DFT results

## RbHgMnBr₅ (C2/c)
r²SCAN+U+rVV10 results
total spin moment per formula unit: 0.00 μB

## UPtSb (Imm2)
DFT (PBE) results
magnetic moment: 0.00 μB/formula unit

## AgAsP₂S₆ (P-31c)
r²SCAN+rVV10 results
magnetic moment: 0.00 μB/formula unit

## RaYb₂Mn₂O₇ (I4/mmm)
r²SCAN+U results
magnetic moment per formula unit: 0.00 μB

## Y₂OsIr₃B₄ (C2)
r2SCAN meta-GGA results
total spin moment: 0.00 μB per formula unit

## Cr₆FePt₅ (Immm)
SCAN+rVV10 results
remark: doubtful; another spin order may be lower
total spin moment per formula unit: 6.93 μB

## L10 MnPd (P4/mmm)
r2SCAN meta-GGA results
magnetic moment: 0.00 μB/formula unit

## Pt2InS3 (P-3m1)
r²SCAN+rVV10 results
net magnetic moment: 0.00 μB/formula unit

## Zr₃Fe₂Ge₂Si (Cmcm)
r2SCAN meta-GGA results
remark: the magnetic order is undecided
net magnetic moment: 4.26 μB/formula unit

## Cu₄Mg₄NiO₉ (Imm2)
HSE06 hybrid DFT results
net moment: 0.00 μB/formula unit

## trirutile CoTa₂O₆
revPBE results
remark: in its own antiferromagnetic order
total magnetic moment: 0.00 μB per formula unit

## RbTl₂CrCl₆ (P2₁/c)
r²SCAN+U+rVV10 results
total spin moment: 3.0 μB per formula unit

## β-MgCl2 (P-3m1)
r²SCAN+rVV10 results
total spin moment: 0.00 μB/formula unit

## lacunar spinel AlV₄S₈ (F-43m)
r2SCAN meta-GGA results
total spin moment: 5.00 μB/formula unit

## Y2Pd2Al (Immm)
r2SCAN meta-GGA results
total magnetic moment: 0.00 μB/formula unit

## MgHg2Cl6 (C2/m)
r2SCAN meta-GGA results
total spin moment per formula unit: 0.00 μB

## Re3Mn3In2C2 (P4mm)
r2SCAN meta-GGA results
remark: not the ground state
total spin moment per formula unit: 11.12 μB

## NdRh₆Sb₄ (P-6m2)
r2SCAN meta-GGA results
remark: 4f moments left out
total spin moment: 0.00 μB per formula unit

## KH (Fm-3m)
r2SCAN meta-GGA results
total spin moment: 0.00 μB per formula unit

## CeAgAs₂ (P4/nmm)
PBEsol+SOC results
total spin moment: 0.26 μB per formula unit

## YAlTiO₅ (C2/c)
r2SCAN meta-GGA results
magnetic moment per formula unit: 0.00 μB

## TiVO₄ (Pmc2₁)
DFT (PBEsol) results
remark: other calculations of this phase find no net moment
net moment: 0.98 μB per formula unit

## Ti₆Ga₂Ge (P-62m)
r2SCAN meta-GGA results
net moment: 0.00 μB per formula unit

## CuIn₃As₂Se₂ (Pm)
r²SCAN+rVV10 results
net moment: 0.00 μB/formula unit